DFT results

Compound  Symmetry  Theory  Cell volume V (7 atoms) [Å³]  Volume per atom [Å³]
tetragonal LaAgIn5  P4/mmm, tetragonal  r2SCAN  181.0  25.85